Formula & Symmetry & Method & Electron DOS mass m_de [m_e] & Effective density of states at the conduction band edge at 300 K [per cm³] & ΔE to next CB [eV] & m_h* [m_e] & m_h* (DOS) [m_e] & N_V (300 K) [per cm³] \\
\hline
V2MgTe2O10 & #2 & r2SCAN & 9.4 & 7.2e+20 & 0.19 & 1.7 & 2.5 & 1e+20 \\